DFT results

La<sub>2</sub>Ag<sub>2</sub>Sn<sub>3</sub> in Cmcm
functional: r²SCAN
formation energy: -0.65 eV per atom

Sc<sub>4</sub>Sn<sub>3</sub> in I-43d
functional: r²SCAN
formation energy: -0.72 eV per atom